DFT results

1. Au₈Zn₂Sb (No. 167): r²SCAN volume of the unit cell (hexagonal axes) 2352 Å³, number of formula units Z 12
2. NaCdF₃ (No. 33): r²SCAN cell volume 273.6 Å³, number of atoms in the cell 20, volume per atom 13.68 Å³